DFT results

tetragonal Ga2 La1 Lu1 Zr1 (I-4m2)
functional: DFT-PBEsol
cell volume: 239.4 Å³
number of formula units Z: 2

Fe2Pd9Sn (P4/mmm)
functional: DFT (r2SCAN)
cell volume (12 atoms): 179.4 Å³

cubic Ag2 S1 (Pn-3m)
functional: DFT-PBE
cell volume (6 atoms): 163.5 Å³

WSeTe (P63mc)
functional: rev-vdW-DF2
cell volume: 137.2 Å³
number of formula units Z: 2
volume per atom: 22.87 Å³